Calculations on triclinic KSi2BO6 (P1, triclinic) with r2SCAN yield a unit cell volume of 254.4 Å³, a number of atoms in the cell of 20 and a volume per atom of 12.72 Å³.
With PET-OMAD-S (machine-learned potential), we obtain for tetragonal Sc2SbAs (P4/mmm, tetragonal) a unit cell volume of 88.84 Å³ and a number of formula units Z of 1.